r²SCAN+rVV10 gives melt-quenched amorphous HfO2–Y2O3 (76.5 mol% HfO2, 23.5 mol% Y2O3) (remark: a learned potential made the glass) a density of 7.825 g/cm³, a Young's modulus of 128.835 GPa, a mean coordination of the cations of 6.368, a mean bond length of 2.181 Å and a formation energy of -3.789 eV/atom.
DFT (r2SCAN) gives Ca2RuIrO6 (C2/m, No. 12) a mean electron mass of 1.80 electron masses.
DFT (r2SCAN) gives Na2NbSbO6 (R3) an energy of formation of -2.2 eV per atom.
r²SCAN+rVV10 predicts that La2YP2 (P4/mbm) has a states at the Fermi level per eV per atom of its element (La 5d) of 0.99, a states at the Fermi level per eV per atom of its element (La 4f) of 0.12, a states at the Fermi level per eV per atom of its element (Y 4d) of 1.28 and a states at the Fermi level per eV per atom of its element (P 3p) of 0.089.
DFT (r2SCAN) gives MoWIr2Co4 (Amm2, No. 38) (remark: doubtful) a volume of 13 Å³ per atom.
DFT (r2SCAN) predicts that Y2Mn3Ge (R-3m, No. 166) has a density of 5.84 g/cm³, an energy above competing phases of 141 meV/atom, a cohesive energy of 3.94 eV/atom and a states at Fermi level of 0.55 per eV per atom.
DFT (r2SCAN) gives CaNiAl3 (I4mm, No. 107) an electrons per atom (filled shells, Ni 3d) of 9.0, a band centre from the Fermi level (filled shells, Ni 3d) of -1.91 eV, an electrons per atom (filled shells, Al 3p) of 2.4 and a band centre from the Fermi level (filled shells, Al 3p) of -2.84 eV.
DFT (r2SCAN) predicts that PtCrHfO6 (P42nm, No. 102) has a net moment of 0.2 μB per atom.
DFT (r2SCAN) predicts that LiTcF5 (C2/c, No. 15) has a calculated least direct gap of 2.08 eV.
DFT (r2SCAN) gives BaSrGa4 (F-43m) a density of states within about 0.2 eV of the Fermi level of 0.524 states/eV per atom, a Drude plasma energy (mean over directions) of 5.608 eV and a resistivity times mean free path, ρλ (mean over directions) of 12.34 10⁻¹⁶ Ω m².
DFT (r2SCAN) predicts that Ba2Sn (Pnma, No. 62) has a highest mode slope of 8.2 cm-1/GPa, a highest mode Gruneisen parameter of 1.60, a least Gruneisen parameter of modes from 50 cm-1 of 0.1 and a bulk modulus of 21 GPa.
hybrid DFT (HSE06) gives VCoGa2 (P4/mmm, No. 123) a density of states within about 0.2 eV of the Fermi level of 0.321 states/eV per atom, a mean Fermi velocity of 5.118 10⁵ m/s, a shear modulus (Hill average) of 92.36 GPa, a Young's modulus (Hill average) of 236.9 GPa, an elastic constant C11 of 322.9 GPa and an elastic constant C12 of 86.74 GPa.
HSE06+BSE gives RbLiMoO4 (P63) a binding energy of the lowest direct exciton of 3.153 eV, an energy of the lowest bright exciton of 4.205 eV and a refractive index at 589 nm with excitons of 1.720.
DFT (r2SCAN) gives FeCuSn4 (I4/mcm) (remark: metallic, and in good metals electrons carry most of the heat) a bulk over shear modulus of 2.53, a longitudinal sound speed of 3.66 km/s, a transverse sound speed of 1.86 km/s, a mean sound speed of 2.09 km/s, a Debye temperature of 228 K and a minimum lattice thermal conductivity of 0.55 W/(m K).
r²SCAN shifted to the HSE06 gap gives Sr2(SO3)(SO4) (Cm) a refractive index at 589 nm (at 11° from a) of 1.62, a refractive index at 589 nm (at 32° from c) of 1.67 and a refractive index at 589 nm (along b) of 1.69.
DFT (PBEsol) predicts that Rh2PtCu3 (Amm2, No. 38) (strained +2.25% in shear between [100] and [010]) has a lowest optical phonon at the zone centre (negative if imaginary) of 117.9 cm⁻¹.
r²SCAN+rVV10 gives a Ni(001) coating on HfO2(001) (tetragonal zirconia structure) (remark: this method failed a lab check: a work of adhesion's change between two substrates) a work of separation of 1.60 J/m², a work of adhesion (at most twice the metal's surface energy) of 1.60 J/m² and a contact angle of 117 degrees.
r²SCAN+D3(BJ) predicts that N substituting for S (site 1 of 6) in TaMoS3Te (Pm) (1 in 12) has a density of states within about 0.4 eV of the Fermi level of 0.381 states/eV per atom.
DFT (r2SCAN) predicts that Y2MgInN (P4/mmm, No. 123) has a permittivity at 633 nm (ε1) of 8.0 and a permittivity at 633 nm (ε2) of 14.
DFT (r2SCAN) predicts that Au8Sn2Si (C2/m, No. 12) has a field gradient Vzz (Sn) of 6.45 ×10²¹ V/m², a field gradient's asymmetry (Sn) of 0.37, a field gradient Vzz (Si) of 1.29 ×10²¹ V/m² and a field gradient's asymmetry (Si) of 0.81.
optB86b-vdW gives inyoite (CaB3O3(OH)5·4H2O) (remark: it relaxed far from the starting structure) a bulk modulus of 34 GPa.
r²SCAN+rVV10 gives CsRb2Sb2Cl9 (P-3m1, No. 164) (remark: has imaginary modes) a most imaginary phonon frequency of -33 cm-1 and a highest phonon frequency of 307 cm-1.
DFT (r2SCAN) predicts that BaSrNF (R3m) has an electron mass (in the ab plane) of 0.48 m_e and an electron mass (along c) of 0.71 m_e.
rSCAN predicts that Mg2B (P-3m1, No. 164) has a calculated band gap of 0.0 eV.
DFT (r2SCAN) gives AgTi2(PO4)3 (R-3c, No. 167) a mean on site force constant (Ag) of 42 N/m, a mean on site force constant (Ti) of 375 N/m, a mean on site force constant (P) of 970 N/m and a mean on site force constant (O) of 345 N/m.
DFT (r2SCAN) predicts that PtGeSe (P213) has an electron density of states mass of 1.8 m_e, an effective density of conduction states at 300 K of 6.2e+19 per cm³, a distance to the next conduction band of 0.00 eV, a hole mass of 0.31 m_e, a hole density of states mass of 1.8 m_e and an effective density of valence states at 300 K of 5.9e+19 per cm³.
r²SCAN+rVV10 gives C11H15BINO4 (P21, No. 4) an electrons per atom (filled shells, O 2p) of 4.8, a band centre from the valence band top (filled shells, O 2p) of -3.50 eV, an electrons per atom (filled shells, N 2p) of 3.6, a band centre from the valence band top (filled shells, N 2p) of -7.38 eV, an electrons per atom (filled shells, I 5p) of 5.0 and a band centre from the valence band top (filled shells, I 5p) of -1.33 eV.
r²SCAN+rVV10 with HSE06 band edges predicts that Pnma SrHfO3(001) on P42/mnm CoF2(100) has a valence offset (film less substrate) of -0.466 eV and a conduction offset (film less substrate) of 0.309 eV.
DFT (r2SCAN) predicts that Sr2Ag5Al5 (Amm2, No. 38) has a plasma frequency of 3.14 eV, a rms Fermi velocity of 5.33 ×10⁵ m/s, a resistivity times mean free path of 28.5 ×10⁻¹⁶ Ω m², a lowest plasma frequency of 2.99 eV, a highest plasma frequency of 3.23 eV and a resistivity times mean free path along best axis of 27.7 ×10⁻¹⁶ Ω m².
DFT (r2SCAN) gives Zr6RuIr (I4/mmm) a mean interband ε2 from 800 to 2500 nm of 44.
hybrid DFT (HSE06) predicts that TlGa2Cl8 (C2/m, No. 12) has a sizes of the largest moments within atomic spheres (Tl) of 0.29 μB.
r²SCAN+rVV10 gives I-42d CdSnP2(110) on F-43m InP(110) a work of separation of 1.63 J/m², a shortest distance across of 2.52 Å and an interface dipole of 0.04 eV.